DFT results

Q: What does r2SCAN and r2SCAN+rVV10 give for Ba5Hf4S13 (space group I4/mmm)?
A: The total (electronic + ionic) dielectric constant is 48.6.

Task: estimate the GGA-PBEsol result for Na2Be2SbAs (space group P-3m1) (2 + 2 superlattice) (remark: doubtful).
Answer: total (electronic + ionic) dielectric constant 13.9

Task: estimate the LDA result for CaCu2Se2 (calcium copper selenide) (space group P-3m1, no. 164) (remark: doubtful).
Answer: total (electronic + ionic) dielectric constant 14.8

Task: estimate the r²SCAN result for BaSr5O6 (barium strontium oxide) (space group C2/m, no. 12).
Answer: total (electronic + ionic) dielectric constant 21.0